tetragonal Ti2Ta2Ru (space group #139) by DFT-HSE06 (remark: without LO-TO splitting) → ω_max(Γ) 333 1/cm
monoclinic Fe2TiO5 (space group #15) by r2SCAN+U (remark: without LO-TO splitting) → ω_max(Γ) 745 1/cm